First-principles data

r²SCAN+rVV10 gives Ge2SiH (P-3) a ΔHf of 0.03 eV per atom.
r²SCAN+rVV10 predicts that the barium platinum hydride BaPtH6 (R-3m) has a ΔHf of -0.55 eV per atom.
DFT-r2SCAN predicts that the calcium hafnium nickel antimonide CaHfNi2Sb2 (R3m) has a ΔHf of -0.77 eV per atom.
MS2 gives NaTaAs2 (R-3m) (remark: doubtful: it includes the strain energy of another functional's geometry) a ΔHf of -0.40 eV per atom.